Calculated properties

- orthorhombic NiFe₆Ge₆ (space group Immm): r2SCAN net moment 0.0 μB/atom
- RuZn3 (space group I4/mmm): r2SCAN net moment 0.1 μB/atom
- TlBa3I7 (space group Cmcm): r²SCAN+rVV10 net moment 0.0 μB/atom
- triclinic Mo₉Ge (space group P-1): r2SCAN net moment 0.0 μB/atom
- Ti2SiC (space group R-3m): r2SCAN net moment 0.0 μB/atom
- La3Fe5O12 (space group Ia-3d): r²SCAN+U net moment 0.2 μB/atom
- tetragonal ScMn₂Ba₄SbO₁₀F (space group I4₁md): r2SCAN net moment 0.0 μB/atom
- orthorhombic FeLa₂C₄ (space group Ibam): r2SCAN net moment 0.0 μB/atom
- orthorhombic TlFe₂O₃ (space group Cmcm): PBEsol net moment 0.8 μB/atom
- FeGe(OH)6 (space group P1): r²SCAN+D4 net moment 0.1 μB/atom
- triclinic C₁₅H₁₄BrCuN₃O₂ (space group P-1): r²SCAN+rVV10 net moment 0.0 μB/atom
- monoclinic CaBa₃GeN₄ (space group C2): r2SCAN net moment 0.0 μB/atom
- orthorhombic Sn₂Ba₅ (space group Ibam): r2SCAN net moment 0.0 μB/atom
- Rb2CuHgBr6 (space group P21/c): r²SCAN+U+rVV10 net moment 0.0 μB/atom
- monoclinic Bi₃LaO₆ (space group P2/c): r²SCAN+rVV10 net moment 0.0 μB/atom
- Tl2LiTiCl6 (space group P-3m1): r2SCAN net moment 0.1 μB/atom